Simulation summary

We ran DFT (r2SCAN) on Ta2AuNiCu2In2 (P-4m2) and found that its conventional cell volume is 127.1 Å³ and its number of atoms in the cell is 8.

When tetragonal BaCaAu$_5$Si$_2$ (P4/mmm, tetragonal) is calculated with DFT (r2SCAN), the unit-cell volume (Z = 1) is 218.1 Å³.

When orthorhombic Fr$_2$CoSe$_2$ (Ibam, orthorhombic) is calculated with r2SCAN+rVV10, the unit-cell volume (Z = 4) is 715.0 Å³.

We ran hybrid DFT (HSE06) on CuZn2GaS4 (I-4) and found that its conventional cell volume is 310.9 Å³ and its number of formula units Z is 2.

We ran SevenNet-l3i5 (machine-learned potential) on monoclinic ZrGeSiS$_6$ (P2, monoclinic) and found that its unit cell volume (Z = 1) is 305.5 Å³.

When trigonal Mn$_2$AsCl (P3m1, trigonal) is calculated with MACE-MPA-0 (machine-learned potential) (remark: not the ground state), the volume of the unit cell (4 atoms) is 98.42 Å³.

When ScMn2S3 (Immm) is calculated with DFT-PBEsol, the volume of the conventional unit cell (12 atoms) is 197.7 Å³.

We ran PET-MAD-S 1.6 (machine-learned potential) on orthorhombic BaAgS$_2$ (Cmcm, orthorhombic) and found that its cell volume V is 425.3 Å³, its number of formula units Z is 4 and its volume per atom is 26.58 Å³.

We ran r2SCAN+U on monoclinic FeIrO$_4$ (P2/c, monoclinic) and found that its cell volume V is 125.4 Å³, its number of formula units Z is 2 and its volume per atom is 10.45 Å³.

When monoclinic TiAl$_2$ (P2$_1$/m, monoclinic) is calculated with MACE-MPA-0 (machine-learned potential), the unit-cell volume (6 atoms) is 95.59 Å³.

When monoclinic K$_2$BaCd$_2$O$_4$ (C2/m, monoclinic) is calculated with DFT-PBEsol, the unit cell volume is 350.9 Å³ and the number of atoms in the cell is 18.

We ran DFT (r2SCAN) on trigonal SrMgAl$_3$Si (P3m1, trigonal) and found that its volume of the unit cell is 129.1 Å³ and its number of formula units Z is 1.

When orthorhombic Rb$_2$NaAlAs$_2$ (Ibam, orthorhombic) is calculated with r2SCAN+rVV10, the volume of the conventional unit cell is 681.8 Å³ and the number of atoms in the cell is 24.

We ran MACE-MPA-0 (machine-learned potential) on triclinic Co$_2$Ag$_3$Al$_2$ (P-1, triclinic) and found that its unit cell volume (Z = 1) is 102.9 Å³.

When orthorhombic Lu$_3$In$_5$ (Cmmm, orthorhombic) is calculated with DFT (r2SCAN), the unit-cell volume is 387.8 Å³, the number of formula units Z is 2 and the volume per atom is 24.24 Å³.

We ran DFT-PBEsol on Ba2SrTi3O9 (P4/mmm) and found that its unit cell volume is 185.6 Å³ and its number of formula units Z is 1.

When half-Heusler ZrIrAs (F-43m, cubic) is calculated with SevenNet-l3i5 (machine-learned potential), the volume of the conventional unit cell (12 atoms) is 234.9 Å³.

We ran DFT (r2SCAN) on Hf3ZrAg2 (P4mm) and found that its volume of the unit cell (6 atoms) is 124.0 Å³.

When 2H-WS2 (P63/mmc) is calculated with rev-vdW-DF2, the unit-cell volume is 108.0 Å³ and the number of formula units Z is 2.

We ran r2SCAN+rVV10 on orthorhombic Cd$_2$Zn$_3$S$_5$ (Imm2, orthorhombic) and found that its cell volume V is 428.6 Å³, its number of atoms in the cell is 20 and its volume per atom is 21.43 Å³.

We ran DFT (r2SCAN) on FeCd2Ag (P4/mmm) and found that its cell volume (Z = 1) is 69.88 Å³.

We ran OFR2 on ε-ZrH2 (I4/mmm) and found that its volume of the conventional unit cell (Z = 2) is 53.99 Å³.

We ran DFT (r2SCAN) on double perovskite Cs$_2$NaLaCl$_6$ and found that its unit cell volume (40 atoms) is 1326 Å³.

When Ga4Al6BiSb7As2 (P1) is calculated with r2SCANh, the cell volume V is 556.8 Å³, the number of atoms in the cell is 20 and the volume per atom is 27.84 Å³.

We ran DFT-PBE on rhombohedral Y$_8$Ge$_3$I$_8$ (R-3m, rhombohedral) and found that its unit cell volume (hexagonal axes) is 2101 Å³, its number of formula units Z is 3 and its volume per atom is 36.86 Å³.

We ran PBE+D3(BJ) on hexagonal ScNbAs$_2$Cl$_2$ (P-6m2, hexagonal) and found that its unit cell volume (Z = 1) is 119.2 Å³ and its volume per atom is 19.87 Å³.

We ran DFT (r2SCAN) on tetragonal MnTe (P4/nmm, tetragonal) and found that its cell volume V (Z = 2) is 123.0 Å³.

We ran revTPSS on Zr2PdAuCu2In2 (P-4m2) and found that its unit-cell volume is 137.5 Å³, its number of atoms in the cell is 8 and its volume per atom is 17.19 Å³.

We ran MACE-MPA-0 (machine-learned potential) on trigonal Mg$_2$Pb$_4$S$_5$Se (P3m1, trigonal) and found that its volume of the conventional unit cell is 385.2 Å³, its number of formula units Z is 1 and its volume per atom is 32.10 Å³.

We ran DFT-PBEsol on rhombohedral GaBP$_2$ (R3m, rhombohedral) and found that its cell volume (hexagonal axes, Z = 3) is 187.5 Å³.

When orthorhombic Hf$_2$WTiO$_8$ (Cmm2, orthorhombic) is calculated with DFT (r2SCAN), the conventional cell volume is 281.9 Å³, the number of formula units Z is 2 and the volume per atom is 11.75 Å³.

We ran optB86b-vdW on SiGe7 (P3m1) and found that its unit cell volume (8 atoms) is 187.0 Å³ and its volume per atom is 23.37 Å³.